First-principles data

In2SnS (Pmn21), on the lattice of In2SnSe by DFT (r2SCAN) -> ⟨d$_{NN}$⟩ 2.715 Å, S-site bond length averaged over the 4 nearest neighbours 2.743 Å
Ga2Al2NP3 (Cm), +2% biaxial strain in the (100) plane, other dimensions held by hybrid DFT (HSE06) -> ⟨d$_{NN}$⟩ 2.171 Å, minimum first-shell distance around Al 1.958 Å, d$_{max}$ from Al to its first coordination shell 2.121 Å
ilmenite-type ZnSiO3 (R-3), +3.6% uniaxial strain along [0001], other dimensions held by hybrid DFT (HSE06) -> ⟨d$_{NN}$⟩ 1.822 Å, minimum first-shell distance around Si 1.781 Å, d$_{max}$ from Si to its first coordination shell 1.807 Å
CaScNi$_2$Al$_4$ intermetallic (Amm2, no. 38), (010) facet, 8.0 Å thick layer by DFT (r2SCAN) -> ⟨d$_{NN}$⟩ 2.506 Å, film thickness t from the outermost nuclear positions 6.595 Å, min. internuclear distance 2.389 Å
tantalum silicide Ta$_2$Si$_3$ (C2/m, no. 12), keeping the Ta$_2$Al$_3$ lattice by DFT (r2SCAN) -> ⟨d$_{NN}$⟩ 2.647 Å, Si-site bond length averaged over the 12 nearest neighbours 2.871 Å
ZrRuRhGa intermetallic (F$\bar{4}$3m, no. 216), [110], [001] shear strain component = +1.12% by DFT (r2SCAN) -> ⟨d$_{NN}$⟩ 2.697 Å, minimum first-shell distance around Zr 2.700 Å, d$_{max}$ from Zr to its first coordination shell 2.725 Å
TaRuCo$_2$ intermetallic (I4/mmm, no. 139), (100) facet, 9.2 Å thick layer by DFT (PBEsol) -> ⟨d$_{NN}$⟩ 2.518 Å, film thickness t from the outermost nuclear positions 7.350 Å, min. internuclear distance 2.477 Å
clinopyroxene CaZnGe2O6 (C2/c), (001) surface, 7.9 Å film by hybrid DFT (HSE06) -> ⟨d$_{NN}$⟩ 1.814 Å, film thickness t from the outermost nuclear positions 6.721 Å, min. internuclear distance 1.696 Å
titanium cobalt silicide TiCoSi (P2$_1$/m, no. 11), (010) facet, 7.3 Å thick layer by DFT (PBEsol) -> ⟨d$_{NN}$⟩ 2.303 Å, film thickness t from the outermost nuclear positions 5.981 Å, min. internuclear distance 2.201 Å
Mg4Ag3Sn (R-3m), (11-20) surface, 9.5 Å film by DFT (r2SCAN) -> ⟨d$_{NN}$⟩ 2.852 Å, film thickness t from the outermost nuclear positions 7.574 Å, min. internuclear distance 2.809 Å
AgTlSe2 (R-3m), +2.4% biaxial strain in the (11-20) plane, other dimensions held by DFT (PBEsol) -> ⟨d$_{NN}$⟩ 2.796 Å, minimum first-shell distance around Se 2.729 Å, d$_{max}$ from Se to its first coordination shell 3.000 Å
lead telluride PbTe$_3$ (P4/mmm, no. 123), keeping the SnTe$_3$ lattice by DFT (r2SCAN) -> ⟨d$_{NN}$⟩ 3.157 Å, Pb-site bond length averaged over the 6 nearest neighbours 3.188 Å
RhIn$_2$ intermetallic (Fm$\bar{3}$m, no. 225), (111) facet, 7.2 Å thick layer by DFT (r2SCAN) -> ⟨d$_{NN}$⟩ 2.700 Å, film thickness t from the outermost nuclear positions 5.301 Å, min. internuclear distance 2.695 Å
BaAg$_3$In intermetallic (I4mm, no. 107), (100) facet, 10.0 Å thick layer by DFT (r2SCAN) -> ⟨d$_{NN}$⟩ 2.868 Å, film thickness t from the outermost nuclear positions 8.302 Å, min. internuclear distance 2.726 Å
rubidium hexachlorotitanate(IV) (Rb$_2$TiCl$_6$) (P$\bar{3}$m1, no. 164), keeping the Cs$_2$TiCl$_6$ lattice by DFT (r2SCAN) -> ⟨d$_{NN}$⟩ 2.622 Å, Rb-site bond length averaged over the 12 nearest neighbours 3.665 Å
strontium lanthanum silver selenide SrLaAgSe$_3$ (C2/m, no. 12), (010)-plane biaxial strain: +1.5%, cell clamped out of plane by hybrid DFT (HSE06) -> ⟨d$_{NN}$⟩ 2.906 Å, minimum first-shell distance around Ag 2.720 Å, d$_{max}$ from Ag to its first coordination shell 2.800 Å
V$_2$Ir$_3$Zn intermetallic (P4/mmm, no. 123), (110) facet, 7.9 Å thick layer by DFT (r2SCAN) -> ⟨d$_{NN}$⟩ 2.523 Å, film thickness t from the outermost nuclear positions 6.417 Å, min. internuclear distance 2.439 Å
Al2SeSTe (Cc) by DFT (r2SCAN) (remark: doubtful: two programs disagree under PBEsol) -> ⟨d$_{NN}$⟩ 2.371 Å, lattice parameter c 7.194 Å
Mg$_4$In$_4$Sn intermetallic (I4/mmm, no. 139), (001) facet, 6.6 Å thick layer by DFT (r2SCAN) -> ⟨d$_{NN}$⟩ 3.111 Å, film thickness t from the outermost nuclear positions 4.805 Å, min. internuclear distance 3.071 Å
Nb$_5$W$_2$ intermetallic (I4/mmm, no. 139), (100) facet, 8.0 Å thick layer by DFT (r2SCAN) -> ⟨d$_{NN}$⟩ 2.705 Å, film thickness t from the outermost nuclear positions 6.453 Å, min. internuclear distance 2.591 Å
PtCu$_2$Al intermetallic (P4/mmm, no. 123), keeping the NiCu$_2$Al lattice by DFT (r2SCAN) -> ⟨d$_{NN}$⟩ 2.501 Å, Pt-site bond length averaged over the 12 nearest neighbours 2.545 Å
hafnium tin selenide Hf$_2$SnSe$_6$ (C2/m, no. 12), keeping the Hf$_2$TiSe$_6$ lattice by r²SCAN+rVV10 -> ⟨d$_{NN}$⟩ 2.640 Å, Sn-site bond length averaged over the 6 nearest neighbours 2.687 Å
indium aluminum nitride InAlN$_2$ (P3m1, no. 156), (11$\bar{2}$0)-plane biaxial strain: +1%, cell clamped out of plane by DFT (r2SCAN) -> ⟨d$_{NN}$⟩ 1.963 Å, minimum first-shell distance around In 2.110 Å, d$_{max}$ from In to its first coordination shell 2.204 Å
Hf$_2$WAl$_2$Ga intermetallic (C2/m, no. 12), [001], [010] shear strain component = +6.75% by DFT (r2SCAN) -> ⟨d$_{NN}$⟩ 2.724 Å, minimum first-shell distance around W 2.608 Å, d$_{max}$ from W to its first coordination shell 2.699 Å